Calculated properties

formula & space group & functional & result \\
\hline
Zr4RhCu & Cmmm & rMS-RPBEl & cell volume (Z = 2) 232.0 Å³ \\
Mn2Nb3VO12 & Pc & r2SCAN+U & cell volume (36 atoms) 411.8 Å³ \\
BaAg & Cmcm, orthorhombic & DFT (PBE) & cell volume 296.4 Å³; number of atoms in the cell 8 \\
ZnScBi & P4/nmm & DFT (r2SCAN) & cell volume 141.7 Å³; number of atoms in the cell 6 \\
Ni3CuInBi & P-6m2 & DFT (PBEsol) & cell volume (6 atoms) 87.41 Å³; volume per atom 14.57 Å³ \\
TiTaNbC$_3$ & P$\bar{3}$m1, trigonal & PET-OMat-S (machine-learned potential) & cell volume (Z = 2) 131.7 Å³ \\
MoSSe & P6$_3$mc, hexagonal & optB88-vdW & cell volume 119.8 Å³; number of atoms in the cell 6; volume per atom 19.96 Å³ \\
VNb$_7$ & P4/mmm, tetragonal & hybrid DFT (HSE06) & cell volume 138.2 Å³; number of atoms in the cell 8 \\
HoCoSb & F$\bar{4}$3m, cubic & DFT (r2SCAN) & cell volume (12 atoms) 255.1 Å³; volume per atom 21.26 Å³ \\
ScZrGe2As2 & P4mm & WC & cell volume 111.8 Å³; number of atoms in the cell 6 \\
Al5C3N & P63/mmc & DFT (r2SCAN) & cell volume 199.6 Å³; number of atoms in the cell 18; volume per atom 11.09 Å³ \\
MnFeSi8 & Cmmm & DFT (r2SCAN) & cell volume (20 atoms) 287.4 Å³; volume per atom 14.37 Å³ \\
tetradymite (Bi2Te2S) & R-3m & rev-vdW-DF2 & cell volume (hexagonal axes) 479.4 Å³; number of formula units Z 3; volume per atom 31.96 Å³ \\
RhF$_3$ & R$\bar{3}$c, rhombohedral & DFT (r2SCAN) & cell volume (hexagonal axes) 280.8 Å³; number of atoms in the cell 24; volume per atom 11.70 Å³ \\
NbVN$_2$ & P$\bar{6}$m2, hexagonal & PET-OMAD-S (machine-learned potential) & cell volume 38.31 Å³; number of atoms in the cell 4; volume per atom 9.578 Å³ \\
Ca$_2$AuIn$_8$ & P4/mmm, tetragonal & DFT (r2SCAN) & cell volume 276.8 Å³; number of atoms in the cell 11 \\
Sc$_2$O$_3$ & R$\bar{3}$, rhombohedral & SevenNet-0 (machine-learned potential) & cell volume (hexagonal axes) 377.5 Å³; number of formula units Z 6; volume per atom 12.58 Å³ \\
BaPtGa$_4$ & Cmcm, orthorhombic & DFT (r2SCAN) & cell volume 509.0 Å³; number of formula units Z 4; volume per atom 21.21 Å³ \\
In$_3$Al$_7$Sb$_{10}$ & C222, orthorhombic & r2SCAN+rVV10 & cell volume 1228 Å³; number of formula units Z 2 \\
SrLaPt$_2$Ga$_2$ & P$\bar{3}$m1, trigonal & AM05 & cell volume (Z = 1) 136.8 Å³; volume per atom 22.80 Å³ \\
CuCrO$_4$ & P$\bar{1}$, triclinic & r2SCAN+U+rVV10 & cell volume (Z = 2) 169.6 Å³ \\
K2CAs2 & C2/m & hybrid DFT (HSE06) & cell volume 322.1 Å³; number of atoms in the cell 10; volume per atom 32.21 Å³ \\
Ba2TiO4 & P21/c & DFT (PBE) & cell volume 509.3 Å³; number of formula units Z 4 \\
Zn$_4$SeS$_3$ & P$\bar{4}$3m, cubic & PET-OMat-S (machine-learned potential) & cell volume 168.2 Å³; number of formula units Z 1; volume per atom 21.02 Å³ \\
Mg$_4$SO$_3$ & Amm2, orthorhombic & MACE-MPA-0 (machine-learned potential) & cell volume (Z = 2) 241.2 Å³ \\
fluorite PaO$_2$ & - & DFT (r2SCAN) & cell volume (12 atoms) 160.7 Å³; volume per atom 13.39 Å³ \\
TiRuAgCu & I$\bar{4}$m2, tetragonal & DFT (PBE) & cell volume (8 atoms) 116.9 Å³; volume per atom 14.61 Å³ \\
GaBiCl$_6$ & P312, trigonal & SevenNet-0+D3(BJ) (machine-learned potential) & cell volume (8 atoms) 225.0 Å³ \\
VO & P6$_3$mc, hexagonal & DFT (PBEsol) & cell volume 39.76 Å³; number of formula units Z 2; volume per atom 9.939 Å³ \\
Na$_2$InBi & Fm$\bar{3}$m, cubic & r2SCAN+rVV10 & cell volume (16 atoms) 429.9 Å³ \\
chalcopyrite ZnSiP2 & I-42d & hybrid DFT (HSE06) & cell volume 305.4 Å³; number of formula units Z 4 \\
Sn$_3$SiO$_8$ & Cmmm, orthorhombic & DFT (PBE) & cell volume 271.1 Å³; number of atoms in the cell 24 \\